Computed values

Formula, Space group, Functional, Remark, Result
calcium palladium arsenide Ca₂Pd₆As₃, P6̄2m, SevenNet-0 (machine-learned potential), -, conventional cell volume 210.1 Å³; number of formula units Z 1; volume per atom 19.10 Å³
In₂BeMg₅Li₂Te₁₀, P1, r2SCAN+rVV10, -, conventional cell volume 636.2 Å³; number of formula units Z 1; volume per atom 31.81 Å³
LiPbP3O9, P-1, HSE06, -, conventional cell volume 367.1 Å³; number of atoms in the cell 28
Ru₄IrRh₃Co₂ intermetallic, C2, PBEsol, -, conventional cell volume (20 atoms) 257.4 Å³
half-Heusler BiNiSc, F4̄3m, WC, -, conventional cell volume 234.8 Å³; number of atoms in the cell 12
SnGe3O8, C222, rigid-ion Morse (force field), -, conventional cell volume (24 atoms) 262.5 Å³; volume per atom 10.94 Å³
Ge2SeTe, Pmn21, r2SCAN+rVV10, -, conventional cell volume 208.3 Å³; number of formula units Z 2; volume per atom 26.04 Å³
Sn₂Pb₃S₃Se₂, I4mm, PBEsol, -, conventional cell volume 519.6 Å³; number of formula units Z 2
CdRb₂P₂O₆, R3̄m, r2SCAN, -, conventional cell volume (hexagonal axes) 499.3 Å³; number of formula units Z 3
lithium aluminate, R3m, PBEsol, -, conventional cell volume (hexagonal axes) 121.0 Å³; number of formula units Z 3
calcium yttrium nitride Ca₃Y₃N₅, P1̄, r2SCAN, -, conventional cell volume (22 atoms) 372.2 Å³
lithium mercury nitride LiHgN, F4̄3m, LDA, -, conventional cell volume (Z = 4) 155.1 Å³
ruthenium antimonide RuSb, Pnma, r2SCAN, -, conventional cell volume (8 atoms) 148.0 Å³
Re2AgB3, P-3m1, r2SCAN+rVV10, -, conventional cell volume (36 atoms) 389.9 Å³
Sr3CuNb2O9, C2/m, r2SCAN, -, conventional cell volume (30 atoms) 387.9 Å³
calcium iron titanium oxide Ca₂FeTiO₆, P1̄, r2SCAN, -, conventional cell volume 218.8 Å³; number of atoms in the cell 20; volume per atom 10.94 Å³
molybdenum niobium nitride MoNb₅N₆, Cmmm, PBE, -, conventional cell volume 255.1 Å³; number of atoms in the cell 24
Hf₂Ir intermetallic, P4/mmm, MACE-MPA-0 (machine-learned potential), -, conventional cell volume (Z = 2) 114.1 Å³
rubidium lithium hafnium fluoride RbLiHfF₆, F4̄3m, r2SCAN+rVV10, -, conventional cell volume 544.7 Å³; number of formula units Z 4
AgSnF6, P-1, HSE06, -, conventional cell volume (8 atoms) 130.7 Å³
Al₂PAs, P3m1, PBE, -, conventional cell volume 88.65 Å³; number of formula units Z 1; volume per atom 22.16 Å³
Mo₂Co intermetallic, I4/mcm, SG4, -, conventional cell volume 163.5 Å³; number of atoms in the cell 12
aluminum vanadium oxide AlVO₃, R3c, r2SCAN, -, conventional cell volume (hexagonal axes) 279.0 Å³; number of formula units Z 6; volume per atom 9.300 Å³
hexagonal diamond Si, P63/mmc, Tersoff (force field), -, conventional cell volume (4 atoms) 80.14 Å³
Cr₂PAs, P6̄m2, PBE, -, conventional cell volume 59.71 Å³; number of formula units Z 1; volume per atom 14.93 Å³
Ba4Ge2O, P21/m, r2SCAN, -, conventional cell volume (14 atoms) 487.6 Å³
barium zirconium sulfide, P6₃/mmc, PBEsol, -, conventional cell volume 243.4 Å³; number of atoms in the cell 10
KCu3Ni3Sc(P2O7)4, P1, r2SCAN+U, -, conventional cell volume 495.9 Å³; number of atoms in the cell 44; volume per atom 11.27 Å³
LiErSn intermetallic, P6₃mc, r2SCAN, -, conventional cell volume (24 atoms) 539.0 Å³; volume per atom 22.46 Å³
NaTlTe, P4/nmm, HSE06+D3, -, conventional cell volume (Z = 2) 178.9 Å³; volume per atom 29.81 Å³
magnesium oxide, F4̄3m, r2SCAN+rVV10, -, conventional cell volume 94.56 Å³; number of atoms in the cell 8; volume per atom 11.82 Å³
Cu₇Co intermetallic, Fm3̄m, r2SCAN, not the ground state, conventional cell volume 368.3 Å³; number of atoms in the cell 32